DFT results

| Compound | Space group | Case | Method | Third-order force as a percentage of the second-order force for classical thermal displacements | Four-phonon percentage of the total scattering rate of heat-carrying phonons | Percentage of lattice thermal conductivity from wave-like tunnelling |
|---|---|---|---|---|---|---|
| rhombohedral Zn2SeS | R3m | temp. 300 K | DFT (r2SCAN) | 20 | 13 | 1 |
| trigonal TiSnGeO6 | P-31c | temp. 600 K | DFT (r2SCAN) | 18 | 5 | 12 |
| B20 NiSi | - | temp. 600 K | DFT (r2SCAN) | 29 | 11 | 18 |
| orthorhombic ZnPd2PtO6 | Cmmm | temp. 300 K | DFT (r2SCAN) | 13 | 10 | 2 |